{"compound": "Cr2SeSCl2", "space_group": "Pmm2", "method": "r²SCAN+rVV10", "Curie temperature [K]": 154, "mean field temperature [K]": 311, "Curie Weiss temperature [K]": 311, "magnon bandwidth [meV]": 77}
{"compound": "CaNiCoF6", "space_group": "P4_2nm", "method": "r²SCAN+U", "Curie temperature [K]": 44, "mean field temperature [K]": 68, "Curie Weiss temperature [K]": -62, "magnon bandwidth [meV]": 17, "spin wave stiffness [meV Å²]": 136, "exchange stiffness [pJ/m]": 0.47}